{"compound": "CdHgS2", "space_group": "R3m", "method": "Stillinger-Weber (force field)", "unit-cell volume (hexagonal axes) [Å³]": 299.8, "number of formula units Z": 3}
{"compound": "Au3Li", "space_group": "P4/mmm", "method": "HISS", "unit-cell volume (Z = 1) [Å³]": 65.74, "volume per atom [Å³]": 16.43}